DFT results

Pb4Nb2O9 (P63/m); SevenNet-l3i5 (machine-learned potential); unit cell volume (Z = 2) 502.3 Å³; volume per atom 16.74 Å³
AgAuTe (Cmcm); GGA-PBEsol; unit cell volume (Z = 4) 294.6 Å³; volume per atom 24.55 Å³
Be4TeS3 (I-42m); r2SCAN+rVV10; volume of the unit cell 258.4 Å³; number of atoms in the cell 16
Sc3SeS2 (Fddd); r2SCAN meta-GGA; unit-cell volume (Z = 16) 1783 Å³
Mo4SSe7 (P3m1); rVV10; cell volume V 250.5 Å³; number of formula units Z 1
CoAg (R-3m); GGA-PBEsol; volume of the conventional unit cell (hexagonal axes, 6 atoms) 82.22 Å³
Zn2Sb (C2/m); r2SCAN meta-GGA; cell volume 238.8 Å³; number of atoms in the cell 12
EuSi(PO4)2 (P-3); HSE06 hybrid DFT; unit cell volume 139.2 Å³; number of formula units Z 1
K3NaTeSeO6 (P3); WC; unit cell volume 212.5 Å³; number of formula units Z 1; volume per atom 17.71 Å³
MnTiN2 (P-3m1); r2SCAN meta-GGA; unit cell volume 114.5 Å³; number of atoms in the cell 12; volume per atom 9.540 Å³
CoNi3 (R-3m); r2SCAN meta-GGA; cell volume (hexagonal axes, Z = 9) 380.9 Å³
B3 aluminium phosphide; GGA-PBEsol; conventional cell volume 164.2 Å³; number of atoms in the cell 8
Mn4BeAl3 (P4/mmm); r2SCAN meta-GGA; unit cell volume 105.1 Å³; number of formula units Z 1
tetragonal ETO; r2SCAN meta-GGA; volume of the conventional unit cell (Z = 4) 236.2 Å³
OsOCl4 (P21/c); r2SCAN+rVV10; unit cell volume 564.2 Å³; number of formula units Z 4
NiPdO2 (P63/mmc); r2SCAN meta-GGA; volume of the conventional unit cell 85.20 Å³; number of formula units Z 2